- HfRbCsBr6 (space group I-4): DFT-r2SCAN birefringence Δn (n_e − n_o) 0.000